Calculated properties

[r2SCAN] Sc4RhAu3 (Pmmm) (remark: metallic, and in good metals electrons carry most of the heat): B/G = 3.12, longitudinal sound velocity v_L = 4.25 km/s, transverse acoustic velocity = 2.01 km/s, average elastic wave velocity v_m = 2.27 km/s, Debye temperature T_D = 254 K, minimum lattice contribution to the thermal conductivity = 0.65 W/mK
[WC] C₄Si₃Ti (P3m1), at 7.5 GPa: calculated minimum direct energy gap = 1.320 eV
[r2SCAN] neodymium iridium phosphide (NdIrP) (I4₁md): Nd 5d orbital occupancy per atom = 2.1, occupied Nd 5d band center relative to the Fermi level = -2.95 eV, Ir 5d orbital occupancy per atom = 8.1, occupied Ir 5d band center relative to the Fermi level = -2.87 eV, P 3p orbital occupancy per atom = 3.6, occupied P 3p band center relative to the Fermi level = -4.20 eV
[r²SCAN+rVV10] C₅H₈O₃S₂ (P2₁/c): energy separation between the two highest valence bands = 0.00 eV
[r²SCAN+rVV10] Hg₄SSe₃ (Pmn2₁): calculated fundamental gap including spin–orbit effects = 0.00 eV
[r2SCAN] AuLa₃S₇Si (P6₃): Fröhlich polaron constant α of conduction electrons = 1.78, electron polaron binding energy E_p = 57 meV, conduction-band polaron mass = 1.4 m_0, mean polar LO phonon energy = 31 meV
[r²SCAN with HSE06 band edges] CuGaSSe (I2₁2₁2₁), substitutional nitrogen impurity at the sulfur site, in the growth that favours it most: defect formation energy ΔH_D,q (q = 0, E_F = E_V) = 2.46 eV, defect formation energy ΔH_D,q (q = -1, E_F = E_V) = 2.62 eV
[OFR2] Nb-Ru compound Nb₃Ru (Fm-3m): DOS within ~0.2 eV of E_F = 0.570 states/eV per atom, average electron speed at the Fermi level = 5.373 10⁵ m/s
[r2SCAN] Cu₂Cd₀.₇₅Mn₀.₂₅SnS₄ (I-42m), substitutionally disordered alloy: mixing energy = 0.9 meV per atom, regular solution parameter Ω = 0.039 eV per shared site, mass density = 4.67 g/cm³, unit-cell volume increase over the Vegard value = 0.0 %
[r²SCAN with HSE06 band edges] Zn2GeSiP4 (I-4), O on P's site: no. of unpaired e⁻ (charge +1) = 0.00, no. of unpaired e⁻ (charge 0) = 1, no. of unpaired e⁻ (charge -1) = 0.00
[r²SCAN+rVV10] Br₃ClSr₂ (C2/m): electron eff. mass (4° off the (100) normal) = 0.44 m_0, electron effective mass perpendicular to that direction = 0.41 m_0
[HSE06] ferroelectric LiNbO3 (R3c), La on Li's site (remark: further charges may be stable): ε(3+/2+) − E_v = 0.70 eV, E_c − ε(3+/2+) = 4.42 eV, ε(2+/+) − E_v = 4.28 eV, E_c − ε(2+/+) = 0.84 eV